Calculated properties

Within PET-OMat-S (machine-learned potential), TiNi₅ (C2/m) (remark: without LO-TO splitting) is found to have a maximum zone-center phonon frequency (no LO-TO splitting) of 274 cm^-1. Within r2SCAN meta-GGA, CaLaPdGa (Amm2) is found to have a worst-axis resistivity scaling figure of merit ρ0 × λ of 21.7 ×10⁻¹⁶ Ω m². Within r2SCAN meta-GGA, Y₂Ni₃PtGa₂ (P3m1) is found to have a PDOS(EF) of yttrium 4d orbitals per eV per atom of Y of 0.51, a PDOS(EF) of nickel 3d orbitals per eV per atom of Ni of 0.40, a PDOS(EF) of platinum 5d orbitals per eV per atom of Pt of 0.18, a PDOS(EF) of gallium 4s orbitals per eV per atom of Ga of 0.033 and a PDOS(EF) of gallium 4p orbitals per eV per atom of Ga of 0.56. Fe₆Co (R3̄m) was studied in r²SCAN+DMFT at 600 K with a fixed double counting, where its percentage of magnetic-ion-derived states at the poorer edge of the DMFT gap Eg, reported as 0 if Eg is zero or set by a wide band equals 0.00 % and its site-averaged persistent magnetic moment μ_Fe in DMFT equals 1.85 Bohr magnetons. Within r²SCAN+rVV10, the (100) surface of Ag₂GeTe₂S (Cmc2₁) (terminated by Te over Ag) is found to have a scalar surface stress ½ Tr f (positive if tensile) of 0.3 N/m. Na₃BO₃ (P2₁/c) was studied in r2SCAN meta-GGA, where its electric field gradient Vzz at B equals 2.65 ×10²¹ V/m², its B-site field-gradient asymmetry parameter equals 0.02, its magnitude of e²qQ/h at the B site equals 2.60 MHz and its max. NQR freq. (B) equals 1.30 MHz. NbCu₃ (Cmcm) was studied in r2SCAN meta-GGA, where its atomic volume equals 13.1 Å3/atom. C₁₈H₁₇N₃ (P1̄) was studied in r²SCAN+rVV10, where its hole eff. mass (20° from [011̄]) equals 1.9 m0 and its hole eff. mass (19° from [011]) equals 6.8 m0. Within r2SCAN meta-GGA, Sc₃NiZn₂ (P4/mmm) is found to have an elastic constant C11 of 140 GPa, an elastic constant C12 of 64.9 GPa, an elastic constant C13 of 73.1 GPa, an elastic constant C33 of 122 GPa, an elastic constant C44 of 60.9 GPa and an elastic constant C66 of 64.8 GPa. ordered La₃IrTe₀.₅Se₁.₅ (C2/m) was studied in r²SCAN+rVV10, where its elastic constant C46 equals -1.7 GPa. When CuGaSnSe4 (tetragonal) is measured, the band gap is 1.42 eV. CuGaSnSe4 (I-4) was studied in GW (G0W0 from HSE06), where its calculated electronic band gap equals 1.71 eV. ZrVO₄ (C2/m) was studied in r²SCAN+U shifted to the HSE06 gap, where its n(589 nm) at 9° from the a axis equals 2.04, its nb(589 nm) equals 2.11 and its refractive index n for 589 nm light polarised almost normal to the a–b plane equals 2.23. Within r2SCAN meta-GGA, In4SnS4 (Pa-3) is found to have a phononic thermal conductivity κph parallel to the crystallographic a axis at 300 K from the BTE at the r2SCAN level of 4.37 W m-1 K-1, a b-axis κl at T = 300 K obtained by solving the BTE with the r²SCAN functional of 4.37 W m-1 K-1, a phonon thermal conductivity along the c axis at 300 K from r2SCAN Boltzmann transport calculations of 4.37 W m-1 K-1, a Λ50 at 300 K (phonon BTE, r2SCAN) of 301.4 nm, a lattice contribution to the thermal conductivity at 300 K (directional average, single isotope per element, r2SCAN + BTE) of 4.38 W m-1 K-1 and a τ_4ph⁻¹/τ_tot⁻¹ for heat-carrying modes (r2SCAN-BTE, T = 300 K) of 7.3 %. Within HSE06 hybrid DFT, SrMg₅Se₂S₄ (C2) is found to have a conduction-band effective mass of 0.41 m0. The (101) surface of Ti2VO6 (P42/mnm) (ending in half a plane of V over O) was studied in r²SCAN+U, where its γ_surf equals 1.15 J/m². BaSr₁₄Mg (Amm2) was studied in r2SCAN meta-GGA, where its Ba-site field-gradient asymmetry parameter equals 0.90 and its Mg-site field-gradient asymmetry parameter equals 0.95.